First-principles data

Within r2SCAN, K3Pa2UN6 in C2/m is found to have a calculated smallest valence-to-conduction band separation at the same k-point of 1.27 eV and a calculated E_g (with SOC) of 0.96 eV.

Al₃GeIrSiY₃ in P6̄ was studied in r2SCAN, where its elastic shear modulus equals 76.5 GPa, its E-modulus equals 184 GPa, its Poisson's ratio (μ) equals 0.21, its crystal density equals 6.06 g cm⁻³, its hydrostatic bulk modulus equals 103 GPa and its universal elastic anisotropy index equals 0.35.